Calculated properties

crystal; symmetry; case; method; magnetic moment per atom [Bohr magnetons per atom]
GaCoMnTi; No. 216; ε_biax = -2.4% in the (001) plane; LDA; 0.23
SrCu2Te2O6Cl2; No. 4; -; r2SCAN; 0.00
In2Ti3Hf2; No. 12; -; r2SCAN; 0.00
MnPd8; I4/mmm; -; HLE17; 0.71